Within r2SCAN+rVV10, orthorhombic NiNbGe (Pnma) is found to have a conventional cell volume of 168.2 Å³, a number of formula units Z of 4 and a volume per atom of 14.02 Å³. Within HISS, hexagonal ZnSi3 (P-6m2) is found to have a conventional cell volume (4 atoms) of 57.71 Å³ and a volume per atom of 14.43 Å³. monoclinic TiRbKF4Cl2 (Cm) was studied in r2SCAN meta-GGA, where its conventional cell volume equals 364.8 Å³ and its number of formula units Z equals 2. cubic Mn3Ga (Fm-3m) was studied in MACE-MPA-0 (machine-learned potential), where its conventional cell volume (Z = 4) equals 198.6 Å³. trigonal Cu3RuLi3 (P-3) was studied in r2SCAN meta-GGA, where its conventional cell volume (Z = 2) equals 207.9 Å³. SrCa5P3At3 (Cm) was studied in GGA-PBEsol, where its conventional cell volume (Z = 2) equals 732.3 Å³. Within GGA-PBEsol, β-MoB (Cmcm) is found to have a conventional cell volume (Z = 4) of 81.32 Å³. Within GGA-PBE, tetragonal LuCsOF2 (P4/mmm) is found to have a conventional cell volume (Z = 1) of 89.75 Å³. monoclinic GaIn3Te2Se2 (Pm) was studied in r2SCAN+D4+SOC, where its conventional cell volume equals 254.9 Å³ and its number of formula units Z equals 1. Within r2SCAN+SOC, Cu5AgSi (P4/mmm) is found to have a conventional cell volume (7 atoms) of 93.19 Å³. cubic Ga2PSb (F-43m) was studied in GGA-PBE, where its conventional cell volume equals 1620 Å³ and its number of formula units Z equals 16. Ga2RuO6 (P21/c) was studied in r2SCAN meta-GGA, where its conventional cell volume equals 408.6 Å³ and its number of atoms in the cell equals 36. hexagonal Al2BiSbO6 (P63) was studied in r2SCAN+rVV10, where its conventional cell volume (Z = 2) equals 280.0 Å³. orthorhombic Mg2Pb2SeTe3 (Pmmm) was studied in r2SCAN meta-GGA, where its conventional cell volume equals 237.5 Å³, its number of formula units Z equals 1 and its volume per atom equals 29.69 Å³. hexagonal Nb2Ta3NiN6 (P-6m2) was studied in r2SCAN meta-GGA, where its conventional cell volume (Z = 1) equals 133.4 Å³. Pt (Fm-3m) was studied in LAK, where its conventional cell volume equals 64.27 Å³ and its number of atoms in the cell equals 4. Within MACE-MPA-0 (machine-learned potential), Ga4P2AsSb (R3m) is found to have a conventional cell volume (hexagonal axes) of 566.3 Å³ and a number of formula units Z of 3. Within vdW-DF3-opt2, orthorhombic Ta3N5 (Cmcm) is found to have a conventional cell volume (Z = 4) of 410.6 Å³. tetragonal MnFr2I2Cl4 (I4/mmm) was studied in GGA-PBEsol, where its conventional cell volume (Z = 2) equals 581.9 Å³. Within PW91, InGaSb2 (P3m1) is found to have a conventional cell volume (4 atoms) of 131.5 Å³. Within HSE06 hybrid DFT, rhombohedral V2Ni6O9 (R-3) is found to have a conventional cell volume (hexagonal axes) of 489.1 Å³ and a number of formula units Z of 3. tetragonal CuSiP2 (I-42d) was studied in GGA-PBEsol, where its conventional cell volume equals 280.0 Å³, its number of atoms in the cell equals 16 and its volume per atom equals 17.50 Å³. Within r2SCAN meta-GGA, Heusler Zn2AuAg is found to have a conventional cell volume of 248.0 Å³, a number of atoms in the cell of 16 and a volume per atom of 15.50 Å³. rhombohedral AlGa3S6 (R3) was studied in r2SCAN meta-GGA, where its conventional cell volume (hexagonal axes) equals 537.9 Å³, its number of formula units Z equals 3 and its volume per atom equals 17.93 Å³.